Computed values

According to DFT (PBEsol), Hf$_3$SnO$_8$ (space group P2) (temperature: 300, grain: 20) has a largest eigenvalue of the κ$_l$ tensor at room temperature (Peierls–Boltzmann equation, DFT-PBEsol) of 10.85 W m⁻¹ K⁻¹, a PBEsol-BTE mean phonon thermal conductivity at room temperature neglecting phonon-isotope scattering of 9.24 W m⁻¹ K⁻¹, a relative contribution of four-phonon processes to the scattering of heat-carrying modes at room temperature, from the Boltzmann transport equation with the PBEsol functional of 3.1 %, a phonon mean free path at 50% cumulative lattice thermal conductivity at room temperature (BTE, PBEsol) of 45.7 nm, a κ$_{lat}$ (a axis, 300 K, PBEsol BTE) of 10.82 W m⁻¹ K⁻¹ and a κ$_{ph}$,b (300 K, PBEsol BTE) of 6.69 W m⁻¹ K⁻¹.
According to DFT (PBEsol), ZnBe$_4$Te$_5$ (space group R3m) (temperature: 300) has a largest eigenvalue of the κ$_l$ tensor at room temperature (Peierls–Boltzmann equation, DFT-PBEsol) of 28.36 W m⁻¹ K⁻¹, a PBEsol-BTE mean phonon thermal conductivity at room temperature neglecting phonon-isotope scattering of 29.57 W m⁻¹ K⁻¹, a relative contribution of four-phonon processes to the scattering of heat-carrying modes at room temperature, from the Boltzmann transport equation with the PBEsol functional of 14.0 %, a phonon mean free path at 50% cumulative lattice thermal conductivity at room temperature (BTE, PBEsol) of 95.7 nm, a κ$_{lat}$ (a axis, 300 K, PBEsol BTE) of 28.36 W m⁻¹ K⁻¹ and a κ$_{ph}$,b (300 K, PBEsol BTE) of 28.36 W m⁻¹ K⁻¹.